First-principles data

NaPbSI (space group R3m) / DFT-HSE06 / computed minimum vertical gap between the valence and conduction bands 3.06 eV / computed energy gap including spin-orbit interaction 2.37 eV / computed direct gap E_g,dir with spin-orbit coupling included 2.41 eV
ZnSbF₇ (space group No. 74) / DFT-r2SCAN / computed minimum vertical gap between the valence and conduction bands 4.05 eV / computed energy gap including spin-orbit interaction 4.05 eV
ordered Rb₀.₅Na₁.₅ZnSn (space group No. 6) / DFT-r2SCAN / computed minimum vertical gap between the valence and conduction bands 0.39 eV / computed energy gap including spin-orbit interaction 0.09 eV
BaAg₂Te₂Se₆ (space group No. 2) / DFT-HSE06 / computed minimum vertical gap between the valence and conduction bands 1.44 eV / computed energy gap including spin-orbit interaction 1.01 eV / computed direct gap E_g,dir with spin-orbit coupling included 1.36 eV
NiMn₂Te₂ (space group No. 72) / DFT-HSE06 / computed minimum vertical gap between the valence and conduction bands 1.10 eV / computed energy gap including spin-orbit interaction 0.70 eV
La₃CuAs₂Te₂ (space group No. 43) / DFT-HSE06 / computed minimum vertical gap between the valence and conduction bands 0.92 eV
YAgF₄ (space group No. 8) / DFT-HSE06 / computed minimum vertical gap between the valence and conduction bands 4.76 eV / computed energy gap including spin-orbit interaction 4.58 eV
KCu₂F₅ (space group No. 15) / DFT-HSE06 / computed minimum vertical gap between the valence and conduction bands 4.61 eV
Na₂MgPuCl₈ (space group No. 10) / DFT-HSE06 / computed minimum vertical gap between the valence and conduction bands 2.07 eV
C₁₁H₁₆ClN₅O₂ (space group No. 9) / DFT-HSE06 / computed minimum vertical gap between the valence and conduction bands 4.81 eV / computed energy gap including spin-orbit interaction 4.81 eV
Gd3Ga5O12 (space group Ia-3d) / HSE06+D3 / computed minimum vertical gap between the valence and conduction bands 5.32 eV [lab value: band gap 5.7 eV (garnet, 298 K)]
K3NaBe2F8 (space group P-3m1) / DFT-HSE06 / computed minimum vertical gap between the valence and conduction bands 9.34 eV
Rb₂CrSnBr₆ (space group No. 139) / DFT-HSE06 / computed minimum vertical gap between the valence and conduction bands 0.77 eV
CsNpOsO6 (space group Imma) / DFT-HSE06 / computed minimum vertical gap between the valence and conduction bands 1.52 eV
C26H28Cl2N4O2RuS2 (space group C2) / r2SCAN+rVV10 / computed minimum vertical gap between the valence and conduction bands 2.43 eV
Ag₃(AsF₆)Cl₂ (space group No. 12) / DFT-r2SCAN / computed minimum vertical gap between the valence and conduction bands 2.23 eV